[r2SCAN] Ni2W(CN)8 in I4/mcm, at 300 K: isochoric heat capacity = 1.42 MJ/(m³ K)
[r2SCAN+U] Dy2Co(SO4)2(TeO3)2 in P-1, No. 2, 300 K: isochoric heat capacity = 2.16 MJ/(m³ K)
[r2SCAN+rVV10] YO(NO3) in Pcca, No. 54, 300 K: isochoric heat capacity = 2.40 MJ/(m³ K)
[r2SCAN] EuF3 in Pnma, No. 62, 300 K: isochoric heat capacity = 2.87 MJ/(m³ K)